r2SCAN+U run on ZnMo4O8 (C2, no. 5) finished: energy of the lowest non-altermagnetic order relative to the lowest altermagnetic order = -28.7 meV per magnetic atom
r2SCAN+U run on TiVO4 (C2221, no. 20) finished: energy of the lowest non-altermagnetic order relative to the lowest altermagnetic order = -19.9 meV per magnetic atom